Computed values

Crystal & Space group & Theory & Result & experimental value \\
\hline
Na$_{2}$CeBiS$_{4}$ & P2/m & r2SCAN & energy above the convex hull 0.0 meV/atom; E$_{coh}$ 4.02 eV/atom; crystal density 4.45 g/cc; formation energy E$_{f}$ calculated with spin–orbit coupling (SOC) -1.441 eV/atom & - \\
CsBe$_{2}$GaF$_{8}$ & R$\bar{3}$m & r2SCAN & energy above the convex hull 25 meV/atom; E$_{coh}$ 4.75 eV/atom; crystal density 3.30 g/cc & - \\
Mo$_{3}$Te$_{4}$Se$_{2}$ & P3m1 & r2SCAN+rVV10 & energy above the convex hull 38 meV/atom; E$_{coh}$ 4.13 eV/atom; crystal density 7.16 g/cc; formation energy E$_{f}$ calculated with spin–orbit coupling (SOC) -0.410 eV/atom & - \\
Ti$_{3}$Sb$_{2}$(PO$_{4}$)$_{6}$ & R3 & r2SCAN & energy above the convex hull 70 meV/atom; E$_{coh}$ 5.53 eV/atom; crystal density 3.42 g/cc; formation energy E$_{f}$ calculated with spin–orbit coupling (SOC) -2.448 eV/atom & - \\
Ba$_{3}$Sr$_{3}$Sb$_{4}$As$_{2}$ & P$\bar{6}$2m & r2SCAN+rVV10 & energy above the convex hull 40 meV/atom; E$_{coh}$ 3.69 eV/atom; crystal density 4.81 g/cc; formation energy E$_{f}$ calculated with spin–orbit coupling (SOC) -1.204 eV/atom & - \\
Cu4GeP10 & R3m & r2SCAN & energy above the convex hull 24 meV/atom; E$_{coh}$ 3.69 eV/atom; crystal density 3.91 g/cc & - \\
CsPaBr$_{4}$ & C2/m & r2SCAN+rVV10 & energy above the convex hull 21 meV/atom; E$_{coh}$ 4.08 eV/atom; crystal density 5.04 g/cc; formation energy E$_{f}$ calculated with spin–orbit coupling (SOC) -1.795 eV/atom & - \\
FrRb$_{3}$I$_{4}$ & Cmmm & r2SCAN+rVV10 & energy above the convex hull 21 meV/atom; crystal density 3.98 g/cc; formation energy E$_{f}$ calculated with spin–orbit coupling (SOC) -1.685 eV/atom & - \\
K$_{2}$Pd(OH)$_{6}$ & R$\bar{3}$ & r2SCAN & energy above the convex hull 0.0 meV/atom; E$_{coh}$ 3.63 eV/atom; crystal density 3.20 g/cc & density 3.18 g/cm³ (X-ray density, X-ray diffraction) \\
(NH$_{4}$)$_{3}$KCu$_{2}$Cl$_{8}$·4H$_{2}$O & P$\bar{4}$ & r2SCAN+rVV10 & energy above the convex hull 0.0 meV/atom; E$_{coh}$ 3.35 eV/atom; crystal density 2.18 g/cc & - \\
RbAsPo2 & R-3m & r2SCAN+rVV10 & energy above the convex hull 162 meV/atom; E$_{coh}$ 2.52 eV/atom; crystal density 6.66 g/cc; formation energy E$_{f}$ calculated with spin–orbit coupling (SOC) -0.281 eV/atom & - \\
C$_{6}$H$_{11}$N$_{2}$O$_{4}$P & C222$_{1}$ & r2SCAN+rVV10 & energy above the convex hull 243 meV/atom; E$_{coh}$ 4.54 eV/atom; crystal density 1.60 g/cc & - \\